Computed values

CuAg7Ge [Imm2, no. 44] by r²SCAN -> unit cell volume (Z = 2) 300.2 Å³
BaZnO2 [P3_121, no. 152] by PET-MAD-S 1.6 (machine-learned potential) -> cell volume V 201.3 Å³, number of atoms in the cell 12
Sc2InAlO6 [R3] by GGA-PBE -> volume of the conventional unit cell (hexagonal axes) 340.5 Å³, number of atoms in the cell 30
Na2BaO(O2) [P6_3mc, no. 186] by r²SCAN -> unit cell volume 187.6 Å³, number of atoms in the cell 12
β-Ca3N2 by CAM-B3LYP -> unit-cell volume (hexagonal axes) 541.0 Å³, number of formula units Z 6
Ag6GaBi [Pmm2, no. 25] by SevenNet-0 (machine-learned potential) -> conventional cell volume (Z = 1) 159.3 Å³
NbMo4Pt2Rh [P-4m2, no. 115] by GGA-PBEsol -> volume of the conventional unit cell (8 atoms) 122.5 Å³, volume per atom 15.32 Å³
AgAlSSe [Cc, no. 9] by GGA-PBE -> unit cell volume 373.6 Å³, number of atoms in the cell 16
GaSb3Se6 [P2_1/m, no. 11] by r2SCAN+rVV10 -> conventional cell volume (Z = 2) 547.8 Å³
BaNi2Si2 [Cmcm, no. 63] by r²SCAN -> unit cell volume 394.6 Å³, number of formula units Z 4
Sc2TiS4 [Cmmm, no. 65] by MACE-MPA-0 (machine-learned potential) -> cell volume V (14 atoms) 267.0 Å³
TbS2 [Cc, no. 9] by r²SCAN -> unit cell volume (24 atoms) 488.6 Å³
LiPbBi2 [P4/mmm, no. 123] by r²SCAN -> unit cell volume 110.5 Å³, number of formula units Z 1
KPu2F6 [I4/mmm, no. 139] by r2SCAN+U -> conventional cell volume 304.0 Å³, number of formula units Z 2
KSr2TaO5 [Immm, no. 71] by r²SCAN -> volume of the unit cell (Z = 2) 284.8 Å³
Ca2La4Sn2CN [I4/mmm] by WC -> volume of the conventional unit cell (Z = 2) 519.5 Å³
C6H12Cl2HgN4S3 [P-1, no. 2] by rVV10 (remark: doubtful: the cell isn't fully relaxed) -> cell volume V (Z = 2) 669.5 Å³
Fe6PdPt3Ni4 [P1, no. 1] by MACE-MPA-0 (machine-learned potential) -> unit-cell volume 181.6 Å³, number of atoms in the cell 14
Sc2HfN2 [Immm, no. 71] by PET-OMat-S (machine-learned potential) -> unit cell volume (10 atoms) 140.9 Å³, volume per atom 14.09 Å³
Ge2N2S [Cmc2_1, no. 36] by SevenNet-0 (machine-learned potential) -> cell volume (Z = 4) 322.7 Å³
Li2ZnMo2O8 [R3] by r²SCAN -> unit-cell volume (hexagonal axes) 1767 Å³, number of formula units Z 9
InGa2P3 [Cmc21] by GGA-PBEsol -> unit cell volume (Z = 4) 521.7 Å³
V6FePt [Pm-3, no. 200] by SevenNet-l3i5 (machine-learned potential) -> volume of the conventional unit cell (Z = 1) 105.0 Å³, volume per atom 13.12 Å³
ScHfRh2 [I4/mmm] by r²SCAN -> unit-cell volume (8 atoms) 135.2 Å³